First-principles data

formula, space group, case, theory, result
Hg2SrO2Cl2, No. 14, temperature: 300 K, r2SCAN meta-GGA, cutoff frequency for 50% of the phonon heat transport in 100 nm grains 29 cm-1; cutoff frequency for 90% of the phonon heat transport in 100 nm grains 106 cm-1
AuPdTeO6, No. 15, temperature: 300 K, r2SCAN meta-GGA, cutoff frequency for 50% of the phonon heat transport in 100 nm grains 77 cm-1; cutoff frequency for 90% of the phonon heat transport in 100 nm grains 186 cm-1
Ba2LuInSe5 (barium lutetium indium selenide), No. 36, temperature: 300 K, r2SCAN+rVV10, cutoff frequency for 50% of the phonon heat transport in 100 nm grains 43 cm-1; cutoff frequency for 90% of the phonon heat transport in 100 nm grains 106 cm-1
Sr2ZnBiSb (strontium zinc bismuth antimonide), No. 36, temperature: 300 K, r2SCAN+rVV10, cutoff frequency for 50% of the phonon heat transport in 100 nm grains 34 cm-1; cutoff frequency for 90% of the phonon heat transport in 100 nm grains 107 cm-1
NiSiTe, No. 29, temperature: 300 K, r2SCAN meta-GGA, cutoff frequency for 50% of the phonon heat transport in 100 nm grains 74 cm-1; cutoff frequency for 90% of the phonon heat transport in 100 nm grains 150 cm-1
RuP2O7, No. 2, temperature: 300 K, r2SCAN meta-GGA, cutoff frequency for 50% of the phonon heat transport in 100 nm grains 90 cm-1; cutoff frequency for 90% of the phonon heat transport in 100 nm grains 232 cm-1
zircon-type thulium vanadate, -, temperature: 300 K, r2SCAN meta-GGA, cutoff frequency for 50% of the phonon heat transport in 100 nm grains 80 cm-1; cutoff frequency for 90% of the phonon heat transport in 100 nm grains 309 cm-1
Mg4MnO5 (magnesium manganese oxide), No. 12, temperature: 600 K, r2SCAN+U, cutoff frequency for 50% of the phonon heat transport in 100 nm grains 157 cm-1; cutoff frequency for 90% of the phonon heat transport in 100 nm grains 418 cm-1
Mn3Nb6O11, P-3m1, at 300 K, r2SCAN+U, cutoff frequency for 50% of the phonon heat transport in 100 nm grains 87 cm-1; cutoff frequency for 90% of the phonon heat transport in 100 nm grains 244 cm-1
LaFeN2 (lanthanum iron nitride), No. 152, temperature: 300 K, r2SCAN meta-GGA, cutoff frequency for 50% of the phonon heat transport in 100 nm grains 67 cm-1; cutoff frequency for 90% of the phonon heat transport in 100 nm grains 141 cm-1
La2MgS4 (lanthanum magnesium sulfide), No. 62, temperature: 600 K, r2SCAN+rVV10, cutoff frequency for 50% of the phonon heat transport in 100 nm grains 40 cm-1; cutoff frequency for 90% of the phonon heat transport in 100 nm grains 120 cm-1
copper diselenite (CuSe2O5), No. 15, temperature: 300 K, r2SCAN+rVV10, cutoff frequency for 50% of the phonon heat transport in 100 nm grains 54 cm-1; cutoff frequency for 90% of the phonon heat transport in 100 nm grains 317 cm-1
barium metaniobate (BaNb2O6), No. 20, temperature: 300 K, r2SCAN meta-GGA, cutoff frequency for 50% of the phonon heat transport in 100 nm grains 57 cm-1; cutoff frequency for 90% of the phonon heat transport in 100 nm grains 339 cm-1
Ce4O4S3, No. 55, temperature: 600 K, r2SCAN meta-GGA, cutoff frequency for 50% of the phonon heat transport in 100 nm grains 50 cm-1; cutoff frequency for 90% of the phonon heat transport in 100 nm grains 160 cm-1
KPd2O3, R-3m, at 300 K, r2SCAN meta-GGA, cutoff frequency for 50% of the phonon heat transport in 100 nm grains 98 cm-1; cutoff frequency for 90% of the phonon heat transport in 100 nm grains 279 cm-1
ilmenite-type MnMgO3, -, temperature: 600 K, r2SCAN+U, cutoff frequency for 50% of the phonon heat transport in 100 nm grains 143 cm-1; cutoff frequency for 90% of the phonon heat transport in 100 nm grains 334 cm-1
Mg3MnSe4 (magnesium manganese selenide), No. 31, temperature: 300 K, r2SCAN+rVV10, cutoff frequency for 50% of the phonon heat transport in 100 nm grains 62 cm-1; cutoff frequency for 90% of the phonon heat transport in 100 nm grains 113 cm-1
Y2Mo3O12, Pba2, at 300 K, r2SCAN meta-GGA, cutoff frequency for 50% of the phonon heat transport in 100 nm grains 37 cm-1
CrHfTaO6 (chromium hafnium tantalum oxide), No. 102, temperature: 300 K, r2SCAN+U, cutoff frequency for 50% of the phonon heat transport in 100 nm grains 91 cm-1; cutoff frequency for 90% of the phonon heat transport in 100 nm grains 255 cm-1
Ba6PtS5 (barium platinum sulfide), No. 12, temperature: 600 K, r2SCAN+rVV10, cutoff frequency for 50% of the phonon heat transport in 100 nm grains 40 cm-1; cutoff frequency for 90% of the phonon heat transport in 100 nm grains 104 cm-1
MgCdTe2, Cm, at 300 K, r2SCAN+rVV10, cutoff frequency for 50% of the phonon heat transport in 100 nm grains 34 cm-1; cutoff frequency for 90% of the phonon heat transport in 100 nm grains 80 cm-1
high-temperature monoclinic chromium(III) iodide, -, temperature: 600 K, r2SCAN+U+rVV10, cutoff frequency for 50% of the phonon heat transport in 100 nm grains 36 cm-1; cutoff frequency for 90% of the phonon heat transport in 100 nm grains 85 cm-1
Hg2CuBS4, No. 82, temperature: 300 K, r2SCAN meta-GGA, cutoff frequency for 50% of the phonon heat transport in 100 nm grains 40 cm-1; cutoff frequency for 90% of the phonon heat transport in 100 nm grains 183 cm-1
rhodochrosite (manganese(II) carbonate), No. 167, temperature: 600 K, r2SCAN+U, cutoff frequency for 50% of the phonon heat transport in 100 nm grains 103 cm-1; cutoff frequency for 90% of the phonon heat transport in 100 nm grains 237 cm-1